DFT (r2SCAN) gives Ni3GaAl2 [P4/mmm] a unit cell volume (6 atoms) of 70.74 Å³ and a volume per atom of 11.79 Å³.

r²SCAN+D3(BJ) gives C2H10N2Se5 [P21212] a cell volume of 559.1 Å³ and a number of formula units Z of 2.

DFT-PBEsol predicts that WPtRu [P4/nmm] has a cell volume of 88.10 Å³ and a number of atoms in the cell of 6.

DFT-PBE predicts that InGaAl2Sb4 [P-4m2] has a volume of the conventional unit cell of 253.1 Å³ and a number of formula units Z of 1.

MACE-MPA-0 (machine-learned potential) gives KRb3In4Pb2Sn2 [I4mm] a volume of the conventional unit cell of 902.7 Å³ and a number of formula units Z of 2.

DFT-PBEsol gives ZrSe3 [P21/m] a unit cell volume (Z = 2) of 187.4 Å³.

MACE-MPA-0 (machine-learned potential) predicts that alpha-NaFeO2 [R-3m] (remark: not the ground state) has a volume of the conventional unit cell (hexagonal axes, Z = 3) of 135.4 Å³.

PET-OMat-S (machine-learned potential) predicts that Y4PtAl3 [Pmm2] has a unit cell volume (8 atoms) of 193.0 Å³.